Simulation summary

According to r²SCAN+U, Pd3CoNa4O8 [C2/m, monoclinic] has a m_h* (30° from c*) of 1.7 m₀, a m_h* (∥ b) of 1.9 m₀ and an effective mass of holes in a direction inclined at 9° to [10−1] of 20 m₀.
At the r2SCAN meta-GGA level, TiLaSbO6 [P312, trigonal] shows a hole eff. mass (ab plane) of 12 m₀ and a m*_h,∥c of 4.4 m₀.
At the r²SCAN+rVV10 level, SnAu2BaSe3S [P1, triclinic] shows an effective mass of holes in a direction inclined at 3° to [110] of 0.31 m₀, an effective mass of holes in a direction inclined at 5° to [011] of 0.54 m₀ and an effective mass of holes in a direction inclined at 5° to [101] of 1.8 m₀.
According to r²SCAN+U, MnCs3O4 [Imm2, orthorhombic] has a hole effective mass along the a axis of 7.2 m₀, a m_h* (∥ b) of 12 m₀ and a m*_h,∥c of 15 m₀.
At the r²SCAN+rVV10 level, AcLaK2Te4 [P2/m, monoclinic] shows a hole effective mass along the a axis of 0.69 m₀, a m_h* (∥ b) of 0.69 m₀ and a hole effective mass m_h* normal to the (001) plane of 2.2 m₀.
At the r2SCAN meta-GGA level, GaBe2NaF8 [C2/m, monoclinic] shows a m_h* (∥ b) of 3.0 m₀ and an effective mass of holes in a direction inclined at 16° to [101] of 14 m₀.
According to r²SCAN+rVV10, ordered TlI0.5Br1.5 [Ibam, orthorhombic] has a m*_h,∥c of 0.87 m₀, a hole effective mass along the a axis of 0.97 m₀ and a m_h* (∥ b) of 1.5 m₀.
According to r²SCAN+rVV10, Pb2AgNaCl6 [R3, rhombohedral] has a hole eff. mass (ab plane) of 18 m₀ and a m*_h,∥c of 7.9 m₀.